Calculated properties

DFT-HSE06 gives interstitial Cl at the NiSi(101)/Si(111) interface (1.95·10¹⁴ at./cm²) (remark: another sort of site lies lower; a lone dopant may differ; an idealized interface; the same calculation in r2SCAN failed its lab check) a segregation energy (from the interior of Si) of -2.28 eV, a segregation energy (from the interior of NiSi) of -4.64 eV, a partition energy (inside NiSi less inside Si) of 2.37 eV and a shift of the electron barrier (doped less clean) of 0.27 eV.

DFT-r2SCAN gives ZnAl₃ (space group Cmmm) a width of hyperbolic range of 0.00 eV and a mean interband ε2 from 800 to 2500 nm of 74.